DFT results

the free ion's multiplets predicts that Sm2SbN [P4/nmm] has a free-ion μ_eff of the f ion at 300 K of 1.6 Bohr magnetons.

the free ion's multiplets predicts that UIrGe (uranium iridium germanide) [Pnma] has a free-ion μ_eff of the f ion at 300 K of 3.7 Bohr magnetons.

the free ion's multiplets predicts that elpasolite F₆HoKRb₂ [Fm3̄m] has a free-ion μ_eff of the f ion at 300 K of 10.5 Bohr magnetons.

the free ion's multiplets predicts that NaEu2SbO6 [R3] has a free-ion μ_eff of the f ion at 300 K of 3.1 Bohr magnetons.

the free ion's multiplets gives intermetallic LiGd₂Os [Fm3̄m] a free-ion μ_eff of the f ion at 300 K of 7.9 Bohr magnetons.

the free ion's multiplets gives Sm₃AgC (samarium silver carbide) [Pm3̄m] a free-ion μ_eff of the f ion at 300 K of 1.6 Bohr magnetons.

the free ion's multiplets gives Sm₃PbC (samarium lead carbide) [Pm3̄m] a free-ion μ_eff of the f ion at 300 K of 1.6 Bohr magnetons.

the free ion's multiplets predicts that Ba2EuSbO6 [Fm-3m] has a free-ion μ_eff of the f ion at 300 K of 3.1 Bohr magnetons.

the free ion's multiplets gives intermetallic SmBi₂ [Cmcm] a free-ion μ_eff of the f ion at 300 K of 1.6 Bohr magnetons.

the free ion's multiplets predicts that EuBO3 [R-3c] has a free-ion μ_eff of the f ion at 300 K of 3.1 Bohr magnetons.